r2SCAN gives monoclinic Y5Pd4 (space group #15) a total magnetic moment of 0.00 μB/formula unit. r²SCAN+U predicts that MnMoF6 (space group P-1) has a total magnetic moment of 0.00 μB/formula unit. rev-vdW-DF2 gives VSn2Se6 (space group P-3m1) (remark: another spin order may be lower) a total magnetic moment of 1.18 μB/formula unit. r²SCAN+U gives LuVO3 perovskite a total magnetic moment of 2.0 μB/formula unit. r2SCAN predicts that Ca2Co12As7 (space group P-6) has a total magnetic moment of 8.13 μB/formula unit. r2SCAN gives CsCl-type TiBe a total magnetic moment of 0.00 μB/formula unit. r2SCAN predicts that cubic MnTa4Se8 (space group #216) has a total magnetic moment of 0.00 μB/formula unit. MS0 gives trigonal V2Pt3S4Se6 (space group #156) (remark: another spin order may be lower) a total magnetic moment of 2.40 μB/formula unit.